Within PET-MAD-S 1.6+D3(BJ) (machine-learned potential), HfNAt (Pmmn, No. 59) is found to have a cell volume of 147.3 Å³ and a number of atoms in the cell of 6.
Ag2ScInTe4 (I-4, No. 82) was studied in r2SCANh, where its cell volume (16 atoms) equals 545.1 Å³.
cubic perovskite AgMgF3 (Pm-3m) was studied in r2SCAN+rVV10, where its cell volume (Z = 1) equals 58.65 Å³.
Within PBEsol, BaLaAu2Sb2 (P-6m2) is found to have a cell volume (6 atoms) of 168.6 Å³.